Crystal	Symmetry	Functional	Remark	Result
Fe7W	Im-3m	DFT-LDA	another spin order may be lower	magnetic moment 13.40 μB per formula unit
orthorhombic CdSb (cadmium antimonide)	No. 61	r²SCAN+rVV10	-	total spin moment 0.00 μB per formula unit